DFT (r2SCAN) predicts that LaY2MgCo (P4/mmm) has a R(450 nm) of 51 %, a R(550 nm) of 54 %, a R(633 nm) of 58 % and a R(650 nm) of 59 %.
DFT (r2SCAN) gives hexagonal ZrPdAl (#189) a R(450 nm) of 54 %, a R(550 nm) of 59 %, a R(633 nm) of 58 % and a R(650 nm) of 59 %.
DFT (r2SCAN) gives Mg2Ir2Si (C2/c) a R(450 nm) of 44 %, a R(550 nm) of 43 %, a R(633 nm) of 44 % and a R(650 nm) of 44 %.
DFT (r2SCAN) predicts that ZrPd9Bi2 (P4/mmm) has a R(450 nm) of 57 %, a R(550 nm) of 61 %, a R(633 nm) of 61 % and a R(650 nm) of 61 %.
DFT (r2SCAN) predicts that rhombohedral Mg2Ta2Ir3 (#166) has a R(450 nm) of 43 %, a R(550 nm) of 48 %, a R(633 nm) of 49 % and a R(650 nm) of 48 %.
DFT (r2SCAN) gives orthorhombic Y2Mg3Cu9 (#21) a R(450 nm) of 51 %, a R(550 nm) of 60 %, a R(633 nm) of 72 % and a R(650 nm) of 74 %.
DFT (r2SCAN) predicts that cubic LaYPdAu (#216) has a R(450 nm) of 48 %, a R(550 nm) of 40 %, a R(633 nm) of 36 % and a R(650 nm) of 35 %.
DFT (r2SCAN) gives PaCo2Ni (P4/mmm) a R(450 nm) of 57 %, a R(550 nm) of 53 %, a R(633 nm) of 51 % and a R(650 nm) of 51 %.
DFT (r2SCAN) predicts that tetragonal LaMgZr2 (#99) has a R(450 nm) of 59 %, a R(550 nm) of 65 %, a R(633 nm) of 66 % and a R(650 nm) of 66 %.
DFT (r2SCAN) predicts that cubic Nb3Cu3C (#227) has a R(450 nm) of 52 %, a R(550 nm) of 55 %, a R(633 nm) of 54 % and a R(650 nm) of 53 %.
r2SCAN+U+rVV10 predicts that CuNiF2 (R-3m) has a R(450 nm) of 34 %, a R(550 nm) of 31 %, a R(633 nm) of 34 % and a R(650 nm) of 35 %.
DFT (r2SCAN) gives orthorhombic MnNi4 (#71) a R(450 nm) of 63 %, a R(550 nm) of 60 %, a R(633 nm) of 64 % and a R(650 nm) of 65 %.
DFT (r2SCAN) predicts that monoclinic Sr3Ag2Ga4 (#12) has a R(450 nm) of 48 %, a R(550 nm) of 62 %, a R(633 nm) of 67 % and a R(650 nm) of 67 %.
DFT (r2SCAN) gives cubic V6PdPt (#200) a R(450 nm) of 61 %, a R(550 nm) of 67 %, a R(633 nm) of 69 % and a R(650 nm) of 69 %.
DFT (r2SCAN) gives tetragonal MnPt5Ga (#123) a R(450 nm) of 60 %, a R(550 nm) of 60 %, a R(633 nm) of 61 % and a R(650 nm) of 61 %.
DFT (r2SCAN) gives trigonal Ba6PdPtIn (#149) a R(450 nm) of 33 %, a R(550 nm) of 56 %, a R(633 nm) of 62 % and a R(650 nm) of 60 %.
DFT (r2SCAN) gives tetragonal ScZrRuCu (#99) a R(450 nm) of 47 %, a R(550 nm) of 50 %, a R(633 nm) of 50 % and a R(650 nm) of 51 %.
DFT (r2SCAN) gives orthorhombic Ba3AgIn2 (#65) a R(450 nm) of 55 %, a R(550 nm) of 55 %, a R(633 nm) of 54 % and a R(650 nm) of 54 %.
r2SCAN+rVV10 gives orthorhombic CaSn2Te4 (#63) a R(450 nm) of 51 %, a R(550 nm) of 47 %, a R(633 nm) of 49 % and a R(650 nm) of 49 %.
DFT (r2SCAN) gives rhombohedral RhIrPdPt (#160) a R(450 nm) of 70 %, a R(550 nm) of 75 %, a R(633 nm) of 75 % and a R(650 nm) of 76 %.
DFT (r2SCAN) gives hexagonal Ti4AuSnC2 (#187) a R(450 nm) of 46 %, a R(550 nm) of 50 %, a R(633 nm) of 50 % and a R(650 nm) of 49 %.
DFT (r2SCAN) gives cubic Co2TaGa (#225) a R(450 nm) of 53 %, a R(550 nm) of 56 %, a R(633 nm) of 46 % and a R(650 nm) of 46 %.
DFT (r2SCAN) predicts that tetragonal TiTa2Si2 (#127) has a R(450 nm) of 44 %, a R(550 nm) of 53 %, a R(633 nm) of 58 % and a R(650 nm) of 58 %.
DFT (r2SCAN) gives tetragonal Mg5Ag4Ge (#123) a R(450 nm) of 80 %, a R(550 nm) of 83 %, a R(633 nm) of 76 % and a R(650 nm) of 75 %.
DFT (r2SCAN) predicts that Zr3RuIr2 (Cmmm) has a R(450 nm) of 48 %, a R(550 nm) of 51 %, a R(633 nm) of 54 % and a R(650 nm) of 54 %.
DFT (r2SCAN) predicts that hexagonal Th7Co3 (#186) has a R(450 nm) of 65 %, a R(550 nm) of 67 %, a R(633 nm) of 70 % and a R(650 nm) of 71 %.
DFT (r2SCAN) gives tetragonal LaY2Pd2 (#127) a R(450 nm) of 50 %, a R(550 nm) of 58 %, a R(633 nm) of 61 % and a R(650 nm) of 61 %.
DFT (r2SCAN) gives orthorhombic YNi2In5 (#71) a R(450 nm) of 59 %, a R(550 nm) of 57 %, a R(633 nm) of 59 % and a R(650 nm) of 60 %.
DFT (r2SCAN) predicts that orthorhombic TaNb2C2 (#71) has a R(450 nm) of 50 %, a R(550 nm) of 51 %, a R(633 nm) of 52 % and a R(650 nm) of 52 %.
DFT (r2SCAN) predicts that tetragonal BaMg6Ag2 (#123) has a R(450 nm) of 81 %, a R(550 nm) of 78 %, a R(633 nm) of 77 % and a R(650 nm) of 78 %.
DFT (r2SCAN) predicts that HfZrIr (Pnma) has a R(450 nm) of 43 %, a R(550 nm) of 48 %, a R(633 nm) of 50 % and a R(650 nm) of 50 %.
DFT (r2SCAN) gives orthorhombic HfZrZn3 (#63) a R(450 nm) of 41 %, a R(550 nm) of 44 %, a R(633 nm) of 47 % and a R(650 nm) of 48 %.